DFT results

According to r2SCAN, KLi₃P (#164) has a volume of the unit cell of 248.5 Å³ and a number of formula units Z of 2.
At the r2SCAN level, Ca2Rh3P3 (Immm) shows a volume of the unit cell of 537.9 Å³ and a number of formula units Z of 4.
At the SevenNet-l3i5 (machine-learned potential) level, Mg₂TiSiO₆ (#8) shows a volume of the unit cell (20 atoms) of 225.5 Å³.
According to r2SCAN, Cu₂CdO₂ (#122) has a volume of the unit cell (20 atoms) of 289.8 Å³.
At the PET-MAD-S 1.6 (machine-learned potential) level, CsRbAu₂ (#123) shows a volume of the unit cell of 145.4 Å³ and a number of formula units Z of 1.
According to CHGNet 0.3.0 (machine-learned potential), VGaO₃ (#148) has a volume of the unit cell (hexagonal axes, 30 atoms) of 312.1 Å³ and a volume per atom of 10.40 Å³.
At the PET-OMat-S (machine-learned potential) level, Ni₄Ag (#166) shows a volume of the unit cell (hexagonal axes, 15 atoms) of 183.3 Å³.
At the r2SCAN level, Ba₃FeNb₃₂O₅₆ (#1) shows a volume of the unit cell (Z = 1) of 1152 Å³.